Computed values

compound & space group & functional & unit cell volume [Å³] & number of atoms in the cell & volume per atom [Å³] \\
\hline
monoclinic Mn2Hf2ZrS8 & C2 & PET-OMat-S (machine-learned potential) & 561.4 & 26 & 21.59 \\